Simulation summary

PdMnO₄ in P2₁/c, No. 14 by r²SCAN+U+rVV10 -> cell volume 117.0 Å³, number of atoms in the cell 12, volume per atom 9.750 Å³
TiRuIrSn in Imm2 by MACE-MPA-0 (machine-learned potential) -> unit-cell volume (Z = 2) 125.2 Å³
W₄Hf₉B in P6₃/mmc, No. 194 by r²SCAN -> unit-cell volume 539.8 Å³, number of atoms in the cell 28
In7GaAs8S32 in I-4 by HSEsol -> unit cell volume (96 atoms) 2414 Å³, volume per atom 25.15 Å³
La₅NS₄ in R3̄m, No. 166 by SevenNet-0 (machine-learned potential) -> volume of the unit cell (hexagonal axes, Z = 3) 717.9 Å³
Sn₂SbO₆ in P6̄c2, No. 188 by r²SCAN+rVV10 -> cell volume V (Z = 2) 234.0 Å³
AlIrThH₂ in P6₃/mmc, No. 194 by r²SCAN -> conventional cell volume 138.2 Å³, number of formula units Z 2
Zr₂SrBaO₆ in P4/mmm, No. 123 by MACE-MPA-0+D3(BJ) (machine-learned potential) -> cell volume 148.6 Å³, number of formula units Z 1, volume per atom 14.86 Å³
Al₂YN₃ in Cmcm, No. 63 by MACE-MPA-0 (machine-learned potential) -> unit cell volume 265.4 Å³, number of formula units Z 4
H₃POCl₂ in P1, No. 1 by r²SCAN+D4 -> conventional cell volume (Z = 1) 114.0 Å³, volume per atom 16.29 Å³
Mn3FeB3C in Pm by MACE-MPA-0 (machine-learned potential) -> unit cell volume (Z = 1) 60.95 Å³, volume per atom 7.618 Å³
SnNa₂S₃ in Cmc2₁, No. 36 by r²SCAN -> cell volume 650.2 Å³, number of formula units Z 4
Bi₂O₂Se in I4/mmm, No. 139 by r²SCAN+D4 -> cell volume (10 atoms) 183.5 Å³, volume per atom 18.35 Å³
Cs2TeO2F4 in I4/mmm by HSE06 -> unit cell volume (Z = 2) 403.4 Å³
HfSrS₂ in P6₃/mmc, No. 194 by r²SCAN -> unit cell volume 166.3 Å³, number of formula units Z 2, volume per atom 20.79 Å³
Ba3Sb2O in Pbam by r²SCAN+rVV10 -> unit cell volume 803.5 Å³, number of atoms in the cell 24, volume per atom 33.48 Å³